{"compound": "Pd(IO₃)₂", "space_group": "Pbca", "system": "point defect Pdᵢ, in equilibrium with the phases into which the crystal would decompose", "method": "r2SCAN+rVV10 with HSE06 band edges", "formation energy with Fermi level at valence band top (charge +2) [eV]": 0.60, "formation energy with Fermi level at valence band top (charge +1) [eV]": 1.30, "formation energy with Fermi level at valence band top (charge 0) [eV]": 2.91, "formation energy with Fermi level at valence band top (charge -1) [eV]": 5.20}
{"compound": "indium gallium nitride (InGaN₂)", "space_group": "Pmc2₁", "system": "point defect Mg(Ga), in equilibrium with the phases into which the crystal would decompose", "method": "r2SCAN with HSE06 band edges", "formation energy with Fermi level at valence band top (charge 0) [eV]": 1.70, "formation energy with Fermi level at valence band top (charge -1) [eV]": 1.75}
{"compound": "magnesium mercury sulfide (MgHg₃S₄)", "space_group": "P4̄3m", "system": "point defect F(S), in the growth that favours it most", "method": "r2SCAN+rVV10 with HSE06 band edges", "formation energy with Fermi level at valence band top (charge +1) [eV]": 0.36, "formation energy with Fermi level at valence band top (charge 0) [eV]": 1.72, "formation energy with Fermi level at valence band top (charge -1) [eV]": 3.10}
{"compound": "KBePO₄", "space_group": "Pna2₁", "system": "point defect Ga(Be), in the growth that favours it most", "method": "r2SCAN with HSE06 band edges", "formation energy with Fermi level at valence band top (charge +1) [eV]": -2.98, "formation energy with Fermi level at valence band top (charge 0) [eV]": 1.98, "formation energy with Fermi level at valence band top (charge -1) [eV]": 6.46}